[r²SCAN] orthorhombic Al2GaPd2NiHf3 in #38: interband ε2 (3 eV) = 15, interband ε2 (5 eV) = 9.9
[r²SCAN] CsO2 in C2/m: bulk over shear modulus = 2.49, longitudinal sound speed = 2.84 km/s, transverse sound speed = 1.45 km/s, mean sound speed = 1.63 km/s, Debye temperature = 169 K, minimum lattice thermal conductivity = 0.39 W/(m K)
[HSE06] amorphous HfSiO4, Mo on Hf's site (remark: this method missed its lab check; a learned potential made the glass): standard deviation over sites of the vertical level above valence band (charge +2 to +1) = 0.39 eV, standard deviation over sites of the vertical level above valence band (charge +1 to +2) = 0.27 eV, standard deviation over sites of the vertical level above valence band (charge +1 to 0) = 0.16 eV, standard deviation over sites of the vertical level above valence band (charge 0 to +1) = 0.24 eV, standard deviation over sites of the vertical level above valence band (charge 0 to -1) = 0.31 eV, standard deviation over sites of the vertical level above valence band (charge -1 to 0) = 0.34 eV
[r²SCAN+rVV10] triclinic C3H9N3O3 in #2: bulk over shear modulus = 3.33, longitudinal sound speed = 4.07 km/s, transverse sound speed = 1.88 km/s, mean sound speed = 2.12 km/s, Debye temperature = 303 K, minimum lattice thermal conductivity = 1.0 W/(m K)